Within r2SCAN+rVV10, NiSi2 (111) (Fm-3m)/SrGd2O4 (101) (Pnma) (remark: this method failed a lab check: work of separation) is found to have a work of interfacial separation of 1.26 J m⁻².

C2/c SrSiO3(10-1) on C2221 Y3TaO7(110) was studied in r2SCAN+rVV10, where its work of interfacial separation equals 1.20 J m⁻², its minimum interfacial distance equals 1.70 Å and its interface dipole barrier equals 0.0217 eV.

Within r2SCAN+rVV10, Im-3m Na(110) on P42/mnm Ti2N(210) is found to have a work of interfacial separation of 1.19 J m⁻², a minimum interfacial distance of 2.53 Å and a Φ(film) − Φ(substrate) of -1.15 eV.

Within r2SCAN+rVV10, Ir3Si4 (100) (Pnma)/CuRhO2 (11-20) (R-3m) (remark: this method failed a lab check: work of separation) is found to have a work of interfacial separation of 3.67 J m⁻².

Within r2SCAN+rVV10, Al3Sc (111) on a shcherbinaite-type V2O5 (001) substrate (remark: the interface didn't stay intact; this method failed its lab check) is found to have a work of separation (WoS) of 2.58 J m⁻², a W_ad (capped at 2γ_metal) of 2.58 J m⁻² and an equilibrium wetting angle θ_eq of 44 °.

Within r2SCAN+rVV10, CaNb2O4 (010) (Pbcm)/Ta3N5 (001) (Cmcm) is found to have a work of interfacial separation of 1.95 J m⁻², a minimum interfacial distance of 2.12 Å and an interface dipole barrier of -0.964 eV.

TmAu (100) (Pm-3m)/Ag2ZnSiO4 (010) (Pc) was studied in r2SCAN+rVV10 (remark: this method failed a lab check: work of separation), where its work of interfacial separation equals 3.63 J m⁻².

YPt3 (110) (Pm-3m)/PtAl (110) (P213) was studied in r2SCAN+rVV10, where its work of interfacial separation equals 4.19 J m⁻², its minimum interfacial distance equals 2.46 Å and its Φ(film) − Φ(substrate) equals 0.28 eV.

Sn (110) (I41/amd)/TiC (100) (Fm-3m), coincidence cell 2 was studied in r2SCAN+rVV10, where its work of interfacial separation equals 1.33 J m⁻², its minimum interfacial distance equals 2.23 Å and its Φ(film) − Φ(substrate) equals -0.0627 eV.

Within r2SCAN+rVV10, Pb(001) on Re-ended ReB2(0001) (rhenium diboride structure) is found to have a work of separation (WoS) of 2.29 J m⁻², a W_ad (capped at 2γ_metal) of 0.93 J m⁻², an equilibrium wetting angle θ_eq of 0 ° and an interfacial spacing d of 2.43 Å.

Within r2SCAN+rVV10, Cu3Sn (100) (Pmmn)/RuO2 (110) (P42/mnm), coincidence cell 3 is found to have a work of interfacial separation of 1.69 J m⁻², a minimum interfacial distance of 1.91 Å and a Φ(film) − Φ(substrate) of -0.775 eV.

Within r2SCAN+rVV10, W5Si3 (110) (I4/mcm)/Ti2AlN (0001) (P63/mmc) is found to have a work of interfacial separation of 5.38 J m⁻², a minimum interfacial distance of 2.56 Å and a Φ(film) − Φ(substrate) of -0.14 eV.

BaCl2 (001) (Pnma)/CdS (10-10) (P63mc) was studied in r2SCAN+rVV10, where its work of interfacial separation equals 0.413 J m⁻², its minimum interfacial distance equals 2.60 Å and its interface dipole barrier equals -1.04 eV.

Within r2SCAN+rVV10, NaHoS2 (10-14) (R-3m)/CuInS2 (110) (I-42d), coincidence cell 2 is found to have a work of interfacial separation of 0.741 J m⁻², a minimum interfacial distance of 2.34 Å and an interface dipole barrier of -1.37 eV.

TiN (100) (Fm-3m)/SnNb2O6 (001) (C2/c) was studied in r2SCAN+rVV10 (remark: this method failed a lab check: work of separation), where its work of interfacial separation equals 1.07 J m⁻².

PrH2 (111) (Fm-3m)/Ru (0001) (P63/mmc) was studied in r2SCAN+rVV10, where its work of interfacial separation equals 2.78 J m⁻², its minimum interfacial distance equals 1.75 Å and its Φ(film) − Φ(substrate) equals -2.39 eV.

Ti3AlN (100) (Pm-3m)/Rb2PtS2 (001) (Immm) was studied in r2SCAN+rVV10 (remark: this method failed a lab check: work of separation), where its work of interfacial separation equals 0.382 J m⁻².

Within r2SCAN+rVV10, I4/mmm Pt2Si(112) on P-421c Pd4Se(100) is found to have a work of interfacial separation of 3.48 J m⁻² and a minimum interfacial distance of 2.27 Å.

Within r2SCAN+rVV10, Mo (110) on a Hf-terminated orthorhombic perovskite-type SrHfO3 (010) substrate (remark: this method failed a lab check: a work of adhesion's change between two substrates) is found to have a work of separation (WoS) of 1.71 J m⁻², a W_ad (capped at 2γ_metal) of 1.71 J m⁻² and an equilibrium wetting angle θ_eq of 120 °.

Within r2SCAN+rVV10, Fm-3m MgO(100) on I-42d AgGaS2(101) is found to have a work of interfacial separation of 0.638 J m⁻², a minimum interfacial distance of 1.98 Å and an interface dipole barrier of -2.37 eV.

Within r2SCAN+rVV10, Pd (111) on a scheelite-type CaMoO4 (112) substrate (remark: this method failed a lab check: a work of adhesion's change between two substrates) is found to have a work of separation (WoS) of 0.77 J m⁻², a W_ad (capped at 2γ_metal) of 0.77 J m⁻² and an equilibrium wetting angle θ_eq of 126 °.

LuMg (110) (Pm-3m)/MgO (100) (Fm-3m), coincidence cell 2 was studied in r2SCAN+rVV10 (remark: this method failed a lab check: work of separation), where its work of interfacial separation equals 0.894 J m⁻².

Sr3GaN3 (0001) (P63/m)/Ag3AsS4 (010) (Pmn21) was studied in r2SCAN+rVV10, where its work of interfacial separation equals 1.19 J m⁻², its minimum interfacial distance equals 1.76 Å and its interface dipole barrier equals -2.47 eV.

Within r2SCAN+rVV10, Li (110) (Im-3m)/KO (111) (Cmce) (remark: this method failed a lab check: work of separation) is found to have a work of interfacial separation of 0.16 J m⁻².